{"compound": "tetragonal Mn₂CaSrO₆", "space_group": "P4/mmm, No. 123", "method": "DFT (PBE)", "remark": "not the ground state", "net magnetic moment [μB/formula unit]": 6.01}
{"compound": "hexagonal V₅CN₄", "space_group": "P6̄m2, No. 187", "method": "DFT (PBEsol)", "magnetic moment [μB/formula unit]": 0.00}
{"compound": "tetragonal CuLiO", "space_group": "I4/mmm, No. 139", "method": "HSE06 hybrid DFT", "magnetic moment [μB/formula unit]": 0.00}
{"compound": "tetragonal Zn₄MgO₅", "space_group": "I4̄, No. 82", "method": "r2SCAN meta-GGA", "total spin moment [μB/formula unit]": 0.00}